Task: estimate the HSE06 + spin-orbit coupling result for electrons in the conduction band of monoclinic BaAg2SnSe2S2 (C2).
Answer: Seebeck coefficient at 900 K and a carrier concentration of 1e+18 cm⁻³ -488 uV/K, Seebeck coefficient at 900 K and a carrier concentration of 1e+19 cm⁻³ -295 uV/K, Seebeck coefficient at 900 K and a carrier concentration of 1e+20 cm⁻³ -132 uV/K and Seebeck coefficient at 900 K and a carrier concentration of 1e+21 cm⁻³ -67 uV/K

Task: estimate the r²SCAN + spin-orbit coupling result for electrons in BaLaAuSe2S (Cmcm).
Answer: Seebeck coefficient at 900 K and a carrier concentration of 1e+18 cm⁻³ -670 uV/K, Seebeck coefficient at 900 K and a carrier concentration of 1e+19 cm⁻³ -473 uV/K, Seebeck coefficient at 900 K and a carrier concentration of 1e+20 cm⁻³ -278 uV/K and Seebeck coefficient at 900 K and a carrier concentration of 1e+21 cm⁻³ -109 uV/K

Task: estimate the HSE06 + spin-orbit coupling result for p-type carriers in rhombohedral BiAsSe3 (R3m).
Answer: Seebeck coefficient at 900 K and a carrier concentration of 1e+19 cm⁻³ 357 uV/K, Seebeck coefficient at 900 K and a carrier concentration of 1e+20 cm⁻³ 295 uV/K and Seebeck coefficient at 900 K and a carrier concentration of 1e+21 cm⁻³ 126 uV/K

Q: What does HSE06 + spin-orbit coupling give for p-type carriers in orthorhombic HgGeS (Pmmn)?
A: The Seebeck coefficient at 900 K and a carrier concentration of 1e+18 cm⁻³ is -10 uV/K, the Seebeck coefficient at 900 K and a carrier concentration of 1e+19 cm⁻³ is -8 uV/K, the Seebeck coefficient at 900 K and a carrier concentration of 1e+20 cm⁻³ is 7 uV/K and the Seebeck coefficient at 900 K and a carrier concentration of 1e+21 cm⁻³ is 41 uV/K.

Task: estimate the HSE06 + spin-orbit coupling result for electrons in the conduction band of rhombohedral strontium bismuth oxide SrBiO3 (R3).
Answer: Seebeck coefficient at 900 K and a carrier concentration of 1e+18 cm⁻³ -797 uV/K, Seebeck coefficient at 900 K and a carrier concentration of 1e+19 cm⁻³ -599 uV/K, Seebeck coefficient at 900 K and a carrier concentration of 1e+20 cm⁻³ -400 uV/K and Seebeck coefficient at 900 K and a carrier concentration of 1e+21 cm⁻³ -197 uV/K

Q: What does r²SCAN + spin-orbit coupling give for electrons in the conduction band of orthorhombic Sb2SeS2 (Pnma) (remark: The undoped crystal's own electrons and holes change the coefficient by 10 μV/K or more up to 10¹⁸ per cm³ at 600 K and up to 10¹⁹ at 900 K, and the second set's often at heavier doping and lower temperature too. Those values hang on the gap, and on giving electrons and holes the same relaxation time. r2SCAN usually makes a gap too narrow. HSE06 gives these bands a gap of 0.73 eV)?
A: The Seebeck coefficient at 900 K and a carrier concentration of 1e+18 cm⁻³ is -130 uV/K, the Seebeck coefficient at 900 K and a carrier concentration of 1e+19 cm⁻³ is -383 uV/K, the Seebeck coefficient at 900 K and a carrier concentration of 1e+20 cm⁻³ is -296 uV/K and the Seebeck coefficient at 900 K and a carrier concentration of 1e+21 cm⁻³ is -100 uV/K.

Q: What does HSE06 + spin-orbit coupling give for p-type carriers in rhombohedral Cs4KLiGa2F12 (R-3m) (remark: The holes are so heavy that they may hop rather than move in bands, which the calculation assumes)?
A: The Seebeck coefficient at 900 K and a carrier concentration of 1e+18 cm⁻³ is 906 uV/K, the Seebeck coefficient at 900 K and a carrier concentration of 1e+19 cm⁻³ is 708 uV/K, the Seebeck coefficient at 900 K and a carrier concentration of 1e+20 cm⁻³ is 509 uV/K and the Seebeck coefficient at 900 K and a carrier concentration of 1e+21 cm⁻³ is 311 uV/K.

Q: What does HSE06 + spin-orbit coupling give for electrons in the conduction band of α-UOF4 (remark: The electrons are so heavy that they may hop rather than move in bands, which the calculation assumes)?
A: The Seebeck coefficient at 900 K and a carrier concentration of 1e+18 cm⁻³ is -884 uV/K, the Seebeck coefficient at 900 K and a carrier concentration of 1e+19 cm⁻³ is -686 uV/K, the Seebeck coefficient at 900 K and a carrier concentration of 1e+20 cm⁻³ is -487 uV/K and the Seebeck coefficient at 900 K and a carrier concentration of 1e+21 cm⁻³ is -289 uV/K.

Q: What does r²SCAN + spin-orbit coupling give for electrons in the conduction band of triclinic C12H8O14Sr2 (P-1) (remark: The electrons are so heavy that they may hop rather than move in bands, which the calculation assumes)?
A: The Seebeck coefficient at 900 K and a carrier concentration of 1e+18 cm⁻³ is -734 uV/K, the Seebeck coefficient at 900 K and a carrier concentration of 1e+19 cm⁻³ is -536 uV/K, the Seebeck coefficient at 900 K and a carrier concentration of 1e+20 cm⁻³ is -336 uV/K and the Seebeck coefficient at 900 K and a carrier concentration of 1e+21 cm⁻³ is -122 uV/K.

Q: What does HSE06 + spin-orbit coupling give for electrons in the conduction band of triclinic scandium zirconium oxide Sc4Zr3O12 (P1)?
A: The Seebeck coefficient at 900 K and a carrier concentration of 1e+18 cm⁻³ is -794 uV/K, the Seebeck coefficient at 900 K and a carrier concentration of 1e+19 cm⁻³ is -596 uV/K, the Seebeck coefficient at 900 K and a carrier concentration of 1e+20 cm⁻³ is -398 uV/K and the Seebeck coefficient at 900 K and a carrier concentration of 1e+21 cm⁻³ is -206 uV/K.

Q: What does HSE06 + spin-orbit coupling give for electrons in Rb3OBr (Pm-3m)?
A: The Seebeck coefficient at 900 K and a carrier concentration of 1e+18 cm⁻³ is -512 uV/K, the Seebeck coefficient at 900 K and a carrier concentration of 1e+19 cm⁻³ is -316 uV/K and the Seebeck coefficient at 900 K and a carrier concentration of 1e+20 cm⁻³ is -139 uV/K.

Q: What does HSE06 + spin-orbit coupling give for holes in CaMg3Si4O12 (C2)?
A: The Seebeck coefficient at 900 K and a carrier concentration of 1e+18 cm⁻³ is 842 uV/K, the Seebeck coefficient at 900 K and a carrier concentration of 1e+19 cm⁻³ is 643 uV/K, the Seebeck coefficient at 900 K and a carrier concentration of 1e+20 cm⁻³ is 445 uV/K and the Seebeck coefficient at 900 K and a carrier concentration of 1e+21 cm⁻³ is 246 uV/K.

Q: What does r²SCAN + spin-orbit coupling give for p-type carriers in monoclinic Ag2HgSnSe2S2 (C2) (remark: The undoped crystal's own electrons and holes change the coefficient by 10 μV/K or more up to 10¹⁸ per cm³ at 300 K, up to 10¹⁹ at 600 K and up to 10²⁰ at 900 K, and the second set's often at heavier doping and lower temperature too. Those values, of which some even have their sign reversed, hang on the gap, and on giving electrons and holes the same relaxation time. r2SCAN usually makes a gap too narrow. HSE06 gives these bands a gap of 0.74 eV)?
A: The Seebeck coefficient at 900 K and a carrier concentration of 1e+18 cm⁻³ is -88 uV/K, the Seebeck coefficient at 900 K and a carrier concentration of 1e+19 cm⁻³ is -11 uV/K, the Seebeck coefficient at 900 K and a carrier concentration of 1e+20 cm⁻³ is 302 uV/K and the Seebeck coefficient at 900 K and a carrier concentration of 1e+21 cm⁻³ is 170 uV/K.

Task: estimate the r²SCAN + spin-orbit coupling result for electrons in YCu2ScO2Se2 (P4mm) (remark: The undoped crystal's own electrons and holes change the coefficient by 10 μV/K or more up to 10¹⁸ per cm³ at 900 K, and the second set's often at heavier doping and lower temperature too. Those values hang on the gap, and on giving electrons and holes the same relaxation time. r2SCAN usually makes a gap too narrow. HSE06 gives these bands a gap of 2.10 eV).
Answer: Seebeck coefficient at 900 K and a carrier concentration of 1e+18 cm⁻³ -677 uV/K, Seebeck coefficient at 900 K and a carrier concentration of 1e+19 cm⁻³ -491 uV/K, Seebeck coefficient at 900 K and a carrier concentration of 1e+20 cm⁻³ -293 uV/K and Seebeck coefficient at 900 K and a carrier concentration of 1e+21 cm⁻³ -109 uV/K

Q: What does r²SCAN + spin-orbit coupling give for p-type carriers in tetragonal silver zinc aluminum telluride AgZn2AlTe4 (I-42m)?
A: The Seebeck coefficient at 900 K and a carrier concentration of 1e+18 cm⁻³ is 633 uV/K, the Seebeck coefficient at 900 K and a carrier concentration of 1e+19 cm⁻³ is 436 uV/K, the Seebeck coefficient at 900 K and a carrier concentration of 1e+20 cm⁻³ is 247 uV/K and the Seebeck coefficient at 900 K and a carrier concentration of 1e+21 cm⁻³ is 101 uV/K.

Q: What does HSE06 + spin-orbit coupling give for electrons in the conduction band of orthorhombic Mg2InSbN4 (Pmn21)?
A: The Seebeck coefficient at 900 K and a carrier concentration of 1e+18 cm⁻³ is -428 uV/K, the Seebeck coefficient at 900 K and a carrier concentration of 1e+19 cm⁻³ is -236 uV/K and the Seebeck coefficient at 900 K and a carrier concentration of 1e+20 cm⁻³ is -86 uV/K.